Simulation summary

trigonal As2 B3 Sb1 (P3m1, trigonal)
functional: DFT-PBEsol
unit cell volume: 90.40 Å³
number of formula units Z: 1
volume per atom: 15.07 Å³